Calculated properties

Crystal; Symmetry; Method; Result
K3PdAs; Cmcm; DFT (PBE); "cell volume V 670.2 Å³; number of atoms in the cell 20; volume per atom 33.51 Å³"
Ca2Mg2Au4AlGa; C222; MS1; "cell volume V 422.0 Å³; number of atoms in the cell 20; volume per atom 21.10 Å³"
ZrRuOsAl; F-43m; DFT (PBEsol); "cell volume V 243.8 Å³; number of atoms in the cell 16; volume per atom 15.24 Å³"
Cu4Be3B3S10; C2; DFT (PBE); "cell volume V 590.8 Å³; number of formula units Z 2"
Ga3AlBSb5; R3m; PET-OMAD-S (machine-learned potential); "cell volume V (hexagonal axes, 30 atoms) 790.7 Å³; volume per atom 26.36 Å³"
Hf5ZrGa2N2; Amm2; r2SCAN meta-GGA; "cell volume V 329.1 Å³; number of atoms in the cell 20; volume per atom 16.46 Å³"
RbGeBr3; R-3c; r²SCAN+rVV10; "cell volume V (hexagonal axes) 966.9 Å³; number of atoms in the cell 30"
In2PAs; R3m; PW91; "cell volume V (hexagonal axes) 332.9 Å³; number of formula units Z 3"
ZrTiV3Pt; R3m; HSE06 hybrid DFT; "cell volume V (hexagonal axes) 280.7 Å³; number of atoms in the cell 18"
Cu4In3Sn3Bi2; Cm; MACE-MPA-0 (machine-learned potential); "cell volume V (Z = 2) 570.4 Å³; volume per atom 23.76 Å³"
BeZnSnPbAs4; I-4; HSE06 hybrid DFT; cell volume V (16 atoms) 388.8 Å³
MgZrO3; R3c; r2SCAN meta-GGA; cell volume V (hexagonal axes, Z = 6) 344.7 Å³